Computed values

formula & symmetry & system & theory & remark & result \\
\hline
double perovskite Sr$_{2}$SmBiO$_{6}$ & - & - & r²SCAN & 4f levels left out & calculated bandgap energy 2.64 eV \\
Mg$_{2}$Cd$_{5}$STe$_{6}$ & No. 8 & neutral H at an interstitial site, 28 atoms/cell & GGA-PBEsol & - & calculated maximum gap around the Fermi energy 0.730 eV; calculated occupied-unoccupied gap 0.000 eV \\
MgTa$_{2}$Zr & No. 99 & cell parameters taken from MgHf$_{2}$Zr & HSE06 & - & DOS within ~0.2 eV of E$_{F}$ 0.852 states/eV per atom; ⟨v$_{F}$⟩ 2.860 10⁵ m/s \\
YAgF$_{4}$(010) surface & No. 8 & - & r²SCAN & - & surface energy σ 0.96 J/m^2 \\
m-zirconium(IV) oxide & - & C-on-O substitution neighboring a C-on-O substitution & r²SCAN & a level of C_O–C_O may be missing & (4+/2+) level relative to the valence band maximum 1.49 eV; (2+/+) level relative to the valence band maximum 2.76 eV; (+/0) level relative to the valence band maximum 3.04 eV; (0/2−) level relative to the valence band maximum 3.31 eV; (2−/4−) level relative to the valence band maximum 3.82 eV \\
Cu2In3Si2 & C2/m & - & optPBE-vdW & doubtful & DOS within ~0.2 eV of E$_{F}$ 0.346 states/eV per atom \\
La$_{2}$AuSn$_{3}$ & No. 69 & - & r²SCAN & - & volume-normalised absorption cross-section of a small spherical particle in water over 400–700 nm 16 μm²/μm³; volume-normalised absorption cross-section of a small spherical particle in water over 700–1350 nm 4.8 μm²/μm³ \\
Mg$_{5}$SeS$_{4}$ & No. 139 & S self-interstitial & HSE06 & - & (2+/+) level relative to the valence band maximum 0.02 eV; (2+/+) level's depth below the conduction band minimum 3.49 eV; (+/0) level relative to the valence band maximum 0.58 eV; (+/0) level's depth below the conduction band minimum 2.94 eV; (0/2−) level relative to the valence band maximum 3.48 eV; (0/2−) level's depth below the conduction band minimum 0.03 eV \\
Ga$_{7}$BN$_{8}$ & No. 8 & conduction electrons & HSE06 + SOC & - & maximum power factor divided by relaxation time at 300 K 2.0 ×10¹⁰ W/(m K² s); maximum power factor divided by relaxation time at 600 K 5.5 ×10¹⁰ W/(m K² s); maximum power factor divided by relaxation time at 900 K 9.8 ×10¹⁰ W/(m K² s) \\
Pd$_{14}$Te & No. 2 & - & r²SCAN & - & density of states at the Fermi energy 1.15 per eV per atom \\
GaAl$_{5}$As$_{4}$Sb$_{2}$ & No. 3 & Se-on-As substitution (site 3 of 3), x_Se = 6.25% & r²SCAN & - & cell parameter a 5.854 Å; unit-cell parameter b 5.850 Å; cell length c 9.214 Å; mean distance between the dopant and its 4 nearest neighbours 2.578 Å; volume change per atom 0.250 % \\
Ca$_{4}$PS$_{2}$ & No. 63 & - & r²SCAN+rVV10 & - & mean Ca Bader volume 15.1 Å^3; mean P Bader volume 42.8 Å^3; mean S Bader volume 33.3 Å^3 \\